{"compound": "WRu₃O₈", "space_group": "Immm", "method": "DFT-PBEsol", "cell volume per atom [Å^3/atom]": 10.6}
{"compound": "TiMnCoGe", "space_group": "F4̄3m", "method": "DFT-r2SCAN", "cell volume per atom [Å^3/atom]": 12.0}